CaTiC (Cmme)
functional: r²SCAN
cell volume: 3276 Å³
number of formula units Z: 52

TiPd<sub>3</sub> (Pmmn)
functional: MACE-MPA-0 (machine-learned potential)
cell volume: 122.2 Å³
number of atoms in the cell: 8
volume per atom: 15.27 Å³

HfTa<sub>3</sub>Nb<sub>4</sub> (Im-3m)
functional: r²SCAN
cell volume (16 atoms): 294.6 Å³

CrB-type NbB (Cmcm)
functional: r²SCAN
cell volume (Z = 4): 91.26 Å³

Nb<sub>3</sub>Se<sub>2</sub> (I4/mmm)
functional: SCAN+rVV10
cell volume: 195.8 Å³
number of formula units Z: 2

rock salt ZnO
functional: GGA-PBE
cell volume: 81.94 Å³
number of formula units Z: 4

defect chalcopyrite ZnAl<sub>2</sub>Se<sub>4</sub>
functional: GGA-PBEsol
cell volume (Z = 2): 330.0 Å³
volume per atom: 23.57 Å³

KSnSb (P63mc)
functional: HSEsol
cell volume: 213.5 Å³
number of atoms in the cell: 6

Ti<sub>3</sub>Co<sub>2</sub>NiSi<sub>2</sub>Ge (Pm)
functional: SevenNet-0 (machine-learned potential)
cell volume: 119.4 Å³
number of formula units Z: 1

Ni<sub>4</sub>Hg<sub>3</sub>Ge (Fmmm)
functional: r²SCAN
cell volume (32 atoms): 467.6 Å³
volume per atom: 14.61 Å³

ZrNiZnSi2 (I-4m2)
functional: GGA-PBEsol
cell volume: 141.3 Å³
number of formula units Z: 2

HfTaRh<sub>2</sub> (P-1)
functional: GGA-PBEsol
cell volume: 132.5 Å³
number of formula units Z: 2

CsRbZn<sub>2</sub>Bi<sub>2</sub> (P4mm)
functional: r²SCAN
cell volume: 209.5 Å³
number of formula units Z: 1

Mg3As2 (Pn-3m)
functional: PET-OMat-S (machine-learned potential)
cell volume: 240.7 Å³
number of formula units Z: 2

Ca4Sn2TeSe5 (C2/m)
functional: HSE
cell volume: 670.0 Å³
number of formula units Z: 2
volume per atom: 27.92 Å³

Zr<sub>8</sub>Co<sub>2</sub>NiPd (P422)
functional: HSE
cell volume: 223.7 Å³
number of formula units Z: 1
volume per atom: 18.64 Å³

Au2Cu3In (P-62m)
functional: PET-MAD-S 1.6 (machine-learned potential)
cell volume: 92.25 Å³
number of formula units Z: 1

4H-Cu (P6<sub>3</sub>/mmc)
functional: GFN1-xTB (tight binding)
cell volume (4 atoms): 55.95 Å³

BaPb<sub>2</sub> (P-3m1)
functional: WC
cell volume: 109.9 Å³
number of formula units Z: 1

PbGe (F-43m)
functional: DFT-LDA
cell volume (8 atoms): 243.1 Å³

SnPtS<sub>3</sub>Te (P3m1)
functional: rVV10
cell volume: 142.4 Å³
number of atoms in the cell: 6

Sc<sub>3</sub>TiO (Pm-3m)
functional: DFT-LDA
remark: not the ground state; doubtful
cell volume: 81.58 Å³
number of atoms in the cell: 5

LaSbO4 (I41/a)
functional: r²SCAN
cell volume: 344.9 Å³
number of formula units Z: 4
volume per atom: 14.37 Å³

AgFeS<sub>2</sub> (I-42d)
functional: GGA-PBE
cell volume (Z = 4): 330.6 Å³
volume per atom: 20.66 Å³

rock salt PbTe (Fm-3m)
functional: MS2
cell volume: 266.3 Å³
number of formula units Z: 4
volume per atom: 33.29 Å³

Al<sub>3</sub>InS<sub>4</sub>F<sub>4</sub> (P3m1)
functional: SevenNet-0+D3(BJ) (machine-learned potential)
cell volume: 252.2 Å³
number of atoms in the cell: 12

YCu<sub>2</sub>ScTe<sub>4</sub> (P3m1)
functional: HSE06+D3
cell volume: 206.6 Å³
number of formula units Z: 1
volume per atom: 25.82 Å³

InBAs<sub>2</sub> (I-42d)
functional: r2SCAN+rVV10
cell volume: 314.2 Å³
number of formula units Z: 4

Ge<sub>2</sub>ON<sub>2</sub> (Cmc2<sub>1</sub>)
functional: r²SCAN
cell volume (20 atoms): 276.0 Å³

Ti3W (Immm)
functional: vdW-DF-C09
cell volume: 130.2 Å³
number of formula units Z: 2

Mo<sub>3</sub>NbN<sub>4</sub> (I4/mmm)
functional: HISS
cell volume (16 atoms): 159.2 Å³

Mg5Se2Te3 (R3m)
functional: r²SCAN
cell volume (hexagonal axes): 919.6 Å³
number of formula units Z: 3